Calculated properties

Compound & Symmetry & Theory & Orbital moment m_L of the most magnetic atom calculated with r²SCAN [Bohr magnetons] \\
\hline
Mn3Co2 intermetallic & R-3m & r2SCAN with spin-orbit coupling in second variation & 0.006 \\